First-principles data

Crystal & Symmetry & System & Functional & Remark & Result \\
\hline
CuSrAs & P63/mmc & - & HSE06 + SOC & - & intrinsic carrier concentration ni at T = 300 K 1.3e+15 cm⁻³; intrinsic carrier concentration ni at T = 600 K 4.5e+17 cm⁻³; intrinsic carrier concentration ni at T = 900 K 4.4e+18 cm⁻³ \\
perovskite TiCdO3 & Pnma & - & r2SCAN meta-GGA & - & Bader partial charge averaged over Cd sites 1.36 e; Bader partial charge averaged over Ti sites 2.36 e; Bader partial charge averaged over O sites -1.24 e \\
N & C2/m & at 1.5 gigapascals & GLLB-SC & doubtful: the differences between the cells may be largely numerical noise or rounding & me* 1.83 m₀ \\
ordered Sr0.375Ca0.625Te & R-3m & temperature: 300 K & r2SCAN+rVV10 & - & cubic anharmonicity of the forces at classical thermal amplitudes as a percentage of the harmonic term 20; four-phonon share of heat-carrying phonon scattering in per cent 9 \\
Ir3Mg/amorphous HfO2 interface & - & - & r2SCAN with HSE06 band edges & a learned potential made the glass; doubtful & φBp 3.765 eV \\
GeAsTe3 & P-31m & - & r2SCAN+rVV10 & - & me* 0.13 m₀ \\
HgCu2SiSe4 & I-42m & n-type carriers & r2SCAN + SOC & The undoped crystal's own electrons and holes change the coefficient by 10 μV/K or more up to 10¹⁸ per cm³ at 600 K and up to 10¹⁹ at 900 K, and the second set's often at heavier doping and lower temperature too. Those values hang on the gap, and on giving electrons and holes the same relaxation time. r2SCAN usually makes a gap too narrow. HSE06 gives these bands a gap of 0.88 eV & Seebeck coefficient at 900 K and a carrier concentration of 1e+18 cm⁻³ -114 μV/K; Seebeck coefficient at 900 K and a carrier concentration of 1e+19 cm⁻³ -148 μV/K; Seebeck coefficient at 900 K and a carrier concentration of 1e+20 cm⁻³ -136 μV/K \\
PmAsO4 & I41/amd & - & r2SCAN meta-GGA & - & in-plane (ab) electron effective mass 0.48 m₀; effective electron mass in the c direction 0.49 m₀ \\
crystalline W3Ti on amorphous HfO2 with 7 O/nm² between them & - & - & r2SCAN with HSE06 band edges & a learned potential made the glass; doubtful & φBp 3.689 eV \\
Cu2Fr2F7 & C2/m & - & r2SCAN meta-GGA & - & formation energy -2.19 eV/atom \\
Ga2Al2GeO8 & C2/m & at 300 K & r2SCAN meta-GGA & - & cubic anharmonicity of the forces at classical thermal amplitudes as a percentage of the harmonic term 13; four-phonon share of heat-carrying phonon scattering in per cent 3; coherence contribution to lattice thermal conductivity in percent 1 \\
AgPd4Sr & F-43m & Cd_Ag, 25% Cd substitution & AM05 & - & near-Fermi-level density of states (DOS, window half-width ≈ 0.4 eV) 0.599 states/eV per atom \\
TlVF2 & R-3m & - & r2SCAN+U+rVV10 & - & absolute local spin moment on V including SOC 2.28 μB \\
Ta2MgO6 & P321 & hole-type charge carriers & r2SCAN + SOC & - & Seebeck coefficient at 900 K and a carrier concentration of 1e+18 cm⁻³ 863 μV/K; Seebeck coefficient at 900 K and a carrier concentration of 1e+19 cm⁻³ 664 μV/K; Seebeck coefficient at 900 K and a carrier concentration of 1e+20 cm⁻³ 466 μV/K; Seebeck coefficient at 900 K and a carrier concentration of 1e+21 cm⁻³ 266 μV/K \\
CdCu2Sc3 & P4/mmm & - & PET-OMAD-S (machine-learned potential) & - & formation energy -0.29 eV/atom \\
Nb(110) in contact with Ta-terminated TaN(0001) (tungsten carbide type) & - & - & r2SCAN+rVV10 & - & interlayer distance at the interface 2.47 Å \\